First-principles data

GeC [R-3m, #166] by DFT-PBEsol -> hole effective mass (harmonic mean over directions) 0.300 m0
ZnSiN2 [R3m, #160], +0.75% biaxial strain parallel to (0001) by PBE+D3(BJ) -> hole effective mass (harmonic mean over directions) 0.560 m0, G_Hill 89.64 GPa, E_Hill 228.8 GPa, elastic tensor component C11 312.0 GPa, elastic tensor component C12 107.8 GPa
rhombohedral KNbO3 [R3m], at 4 GPa by optB88-vdW (remark: doubtful) -> hole effective mass (harmonic mean over directions) 1.514 m0
CuAu-ordered InGaP2 [P-4m2] by DFT-PBEsol -> hole effective mass (harmonic mean over directions) 0.160 m0, G_Hill 40.39 GPa, E_Hill 102.8 GPa, elastic tensor component C11 136.3 GPa, elastic tensor component C12 30.97 GPa
MgSe [Cmc2_1, #36] by GLLB-SC -> hole effective mass (harmonic mean over directions) 0.614 m0
Sr3HfTi2O9 [P4/mmm, #123], pressurized to 8 GPa by DFT-PBE (remark: doubtful) -> hole effective mass (harmonic mean over directions) 1.285 m0
antifluorite Li2Se, pressurized to 3 GPa by PBE+D3 -> hole effective mass (harmonic mean over directions) 0.545 m0
Sr2ZnN2 [I4/mmm, #139], +0.75% biaxial strain parallel to (001) by DFT-PBEsol (remark: doubtful) -> hole effective mass (harmonic mean over directions) 0.763 m0
Ga2AlP3 [P3m1, #156] by DFT-PBEsol -> hole effective mass (harmonic mean over directions) 0.242 m0
InAl2N3 [I-4m2, #119] by DFT (LDA) -> hole effective mass (harmonic mean over directions) 0.515 m0
RbKTe [F-43m] by DFT-PBEsol (remark: doubtful) -> hole effective mass (harmonic mean over directions) 2.306 m0
Ga5AlN6 [R3, #146], uniaxial [0001] strain of -1.6% by DFT-PBE -> hole effective mass (harmonic mean over directions) 0.451 m0, elastic strain energy 3.141 meV/atom, uniaxial stress σ (positive in tension) -5.304 GPa
GaAl2N3 [I4/mmm, #139], +3% strain along [100], no Poisson relaxation by revTPSS (remark: doubtful) -> hole effective mass (harmonic mean over directions) 0.523 m0
Sr2HfTiO6 [Pmm2] by DFT-PBE (remark: doubtful) -> hole effective mass (harmonic mean over directions) 1.394 m0
ordered K0.75Li0.25I [Pm-3m, #221] by rSCAN -> hole effective mass (harmonic mean over directions) 0.948 m0
ZrO2 [P4_2/nmc, #137] by mBJ (remark: doubtful) -> hole effective mass (harmonic mean over directions) 1.512 m0